MnNiRuAl [F-43m]
functional: r2SCAN
interband ε2 (3 eV): 16
interband ε2 (5 eV): 7.9

SrF₄ [C2/m]
functional: HSE06
calculated band gap: 3.76 eV

TbCuPb [P63mc]
functional: r2SCAN
resistivity times mean free path along worst axis: 134 ×10⁻¹⁶ Ω m²

Ti2VIr2CuAl2 [P-4m2]
functional: r2SCAN
sizes of spin moments (with spin-orbit coupling, V): 2.00 μB
net spin moment (with spin-orbit coupling): 2.15 μB per formula unit